[DFT (r2SCAN)] TmLuOs (space group Pnma, no. 62), (001) face: workfunction = 3.29 eV
[DFT (r2SCAN)] Tm4NiHg (space group F-43m), (110) surface, no spin: workfunction = 3.46 eV
[N12] Ru4RhAl5 (space group P4/m, no. 83), (101) face, d_slab = 10.8 Å: workfunction = 4.02 eV
[DFT (r2SCAN)] A15 V3Sb (space group Pm-3n), (221) surface: workfunction = 4.06 eV